DFT results

Task: estimate the r2SCAN, harmonic result for MoNiB2 (Pnma) (element: Ni).
Answer: ratio of the lowest phonon gap's upper edge to its lower (1 if there is no gap) by r2SCAN 1.19, zero-point energy by r2SCAN 75.0 meV per atom, vibrational entropy at 298 K by r2SCAN 66.0 J/(mol K), mean frequency of Ni's vibrations by r2SCAN 253 cm⁻¹, mean force constant of Ni by r2SCAN 254 N/m and root-mean-square displacement of Ni along one axis at 0 K by r2SCAN 0.0359 Å

Q: What does r2SCAN, harmonic give for Sc2RhSi2 (P4/mbm)?
A: The ratio of the lowest phonon gap's upper edge to its lower (1 if there is no gap) by r2SCAN is 1.11, the zero-point energy by r2SCAN is 44.5 meV per atom and the vibrational entropy at 298 K by r2SCAN is 127.5 J/(mol K).

Q: What does r2SCAN+D4, harmonic give for lithium tetrachloroiodate (LiICl4) (P-1)?
A: The ratio of the lowest phonon gap's upper edge to its lower (1 if there is no gap) by r2SCAN is 1.04, the zero-point energy by r2SCAN is 29.3 meV per atom and the vibrational entropy at 298 K by r2SCAN is 222.6 J/(mol K).

Q: What does r2SCAN+rVV10, harmonic give for LiAuTe (F-43m) (element: Te)?
A: The ratio of the lowest phonon gap's upper edge to its lower (1 if there is no gap) by r2SCAN is 1.22, the zero-point energy by r2SCAN is 25.9 meV per atom, the vibrational entropy at 298 K by r2SCAN is 123.9 J/(mol K), the mean frequency of Te's vibrations by r2SCAN is 115 cm⁻¹, the mean force constant of Te by r2SCAN is 109 N/m and the root-mean-square displacement of Te along one axis at 0 K by r2SCAN is 0.0381 Å.

Task: estimate the r2SCAN+D4, harmonic result for TeCl3F3 (R3) (element: Cl).
Answer: ratio of the lowest phonon gap's upper edge to its lower (1 if there is no gap) by r2SCAN 2.11, zero-point energy by r2SCAN 46.0 meV per atom, vibrational entropy at 298 K by r2SCAN 234.5 J/(mol K), harmonic heat capacity at 298 K by r2SCAN 149.1 J/(mol K) and mean frequency of Cl's vibrations by r2SCAN 179 cm⁻¹

Q: What does r2SCAN, harmonic give for Pt2Al3 (P-3m1)?
A: The ratio of the lowest phonon gap's upper edge to its lower (1 if there is no gap) by r2SCAN is 1.06, the zero-point energy by r2SCAN is 39.4 meV per atom and the vibrational entropy at 298 K by r2SCAN is 145.0 J/(mol K).

Q: What does r2SCAN+rVV10, harmonic give for water (H2O) (Pca21)?
A: The ratio of the lowest phonon gap's upper edge to its lower (1 if there is no gap) by r2SCAN is 1.7, the zero-point energy by r2SCAN is 237.4 meV per atom and the vibrational entropy at 298 K by r2SCAN is 31.5 J/(mol K).

Task: estimate the r2SCAN+rVV10, harmonic result for FrAlHBr3 (P21/c).
Answer: ratio of the lowest phonon gap's upper edge to its lower (1 if there is no gap) by r2SCAN 1.19, zero-point energy by r2SCAN 51.5 meV per atom and vibrational entropy at 298 K by r2SCAN 252.6 J/(mol K)

Task: estimate the harmonic phonons (r2SCAN, with PBEsol's Born charges) result for Cs2KOsO6 (Fmm2).
Answer: ratio of the lowest phonon gap's upper edge to its lower (1 if there is no gap) by r2SCAN 1.24, zero-point energy by r2SCAN 51.9 meV per atom, vibrational entropy at 298 K by r2SCAN 307 J/(mol K) and harmonic heat capacity at 298 K by r2SCAN 205 J/(mol K)

Task: estimate the r2SCAN, harmonic result for Sr4Pt4GeP3 (R3).
Answer: ratio of the lowest phonon gap's upper edge to its lower (1 if there is no gap) by r2SCAN 1.08, zero-point energy by r2SCAN 29.3 meV per atom and vibrational entropy at 298 K by r2SCAN 450 J/(mol K)

Q: What does r2SCAN+rVV10, harmonic give for InPS4 (I-4)?
A: The ratio of the lowest phonon gap's upper edge to its lower (1 if there is no gap) by r2SCAN is 1.16, the zero-point energy by r2SCAN is 47.4 meV per atom and the vibrational entropy at 298 K by r2SCAN is 171.0 J/(mol K).

Q: What does r2SCAN, harmonic give for TaPdAu (Pnma) (element: Au)?
A: The ratio of the lowest phonon gap's upper edge to its lower (1 if there is no gap) by r2SCAN is 1, the zero-point energy by r2SCAN is 23.9 meV per atom, the vibrational entropy at 298 K by r2SCAN is 115.5 J/(mol K), the mean frequency of Au's vibrations by r2SCAN is 116 cm⁻¹, the mean force constant of Au by r2SCAN is 171 N/m and the root-mean-square displacement of Au along one axis at 0 K by r2SCAN is 0.0288 Å.

Task: estimate the r2SCAN, harmonic result for cubic cadmium telluride (CdTe) (element: Te).
Answer: ratio of the lowest phonon gap's upper edge to its lower (1 if there is no gap) by r2SCAN 1, zero-point energy by r2SCAN 18.4 meV per atom, vibrational entropy at 298 K by r2SCAN 95.4 J/(mol K), harmonic heat capacity at 298 K by r2SCAN 48.8 J/(mol K), mean frequency of Te's vibrations by r2SCAN 106 cm⁻¹ and root-mean-square displacement of Te along one axis at 298 K by r2SCAN 0.131 Å
Measurements on CdTe (F-43m) find a standard entropy of 100.4 J/(mol K) (298 K) and a heat capacity of 49.8 J/(mol K) (zincblende, 300 K).

Q: What does r2SCAN, harmonic give for Hf2CoCuSn2 (I-42d) (element: Sn)?
A: The ratio of the lowest phonon gap's upper edge to its lower (1 if there is no gap) by r2SCAN is 1.06, the zero-point energy by r2SCAN is 29.8 meV per atom, the vibrational entropy at 298 K by r2SCAN is 202.8 J/(mol K), the mean frequency of Sn's vibrations by r2SCAN is 151 cm⁻¹, the mean force constant of Sn by r2SCAN is 174 N/m and the root-mean-square displacement of Sn along one axis at 0 K by r2SCAN is 0.0325 Å.

Q: What does r2SCAN, harmonic give for TlCu3S2 (P-3m1) (element: Tl)?
A: The ratio of the lowest phonon gap's upper edge to its lower (1 if there is no gap) by r2SCAN is 1.42, the zero-point energy by r2SCAN is 29.9 meV per atom, the vibrational entropy at 298 K by r2SCAN is 248.4 J/(mol K), the mean frequency of Tl's vibrations by r2SCAN is 35 cm⁻¹, the mean force constant of Tl by r2SCAN is 16 N/m and the root-mean-square displacement of Tl along one axis at 0 K by r2SCAN is 0.051 Å.
When TlCu3S2 (C2/m) is measured, the standard entropy is 251.8 J/(mol K) (298 K, EMF).